Computed values

With AK13, we obtain for monoclinic Ta2VO6 (space group C2/m, monoclinic) (remark: other calculations of this phase find no net moment) a magnetic moment of 3.00 μB per formula unit.
With DFT (PBE), we obtain for TmAu3 (space group C2/m) (remark: 4f moments left out) a magnetic moment of 0.00 μB per formula unit.